First-principles data

Compound  Space group  Theory  Result
V6O13  C2/m  HSE03  total spin moment 4.00 μB per formula unit
NiFe  Pm-3m  LDA  magnetic moment 3.49 μB per formula unit
ScFe10Si2  C2/m  r2SCAN  total magnetic moment 23.54 μB/formula unit
zinc-blende GaSb  F-43m  r2SCAN+rVV10  magnetic moment per formula unit 0.00 μB
InCr3S6  R-3  r2SCAN  net moment 0.00 μB/formula unit
Cu6Zn2Ge  P-1  PBEsol  total magnetic moment 0.00 μB per formula unit
LiCu3Ni2Ge2S8  P2  r2SCAN  net magnetic moment per f.u. 0.00 μ_B
Li6MoO6  R-3  r2SCAN  magnetic moment 0.00 μB/formula unit